Calculated properties

r2SCAN run on hexagonal BeTaB (#187) finished: cell volume V = 29.67 Å³, number of formula units Z = 1, volume per atom = 9.890 Å³
rSCAN run on tetragonal GaMnGe (#129) (remark: doubtful) finished: volume of the conventional unit cell (6 atoms) = 90.58 Å³
HSE12s run on tetragonal WSc (#129) finished: cell volume V (Z = 2) = 79.22 Å³
r2SCAN run on GeNb3S6 (P63/mcm) finished: volume of the conventional unit cell (Z = 2) = 396.4 Å³